With r2SCAN+rVV10, we obtain for a P2$_1$2$_1$2$_1$ As$_2$O$_5$(100)/Fm$\bar{3}$m PbS(100) junction a W$_{sep}$ of 1.06 J m-2, a minimum distance across the interface d$_{min}$ of 2.36 angstrom and an interfacial dipole shift of 2.00 eV.
Calculations on the (133) facet of Mo$_5$Nb (No. 65) with r2SCAN meta-GGA yield a WF of 3.94 eV.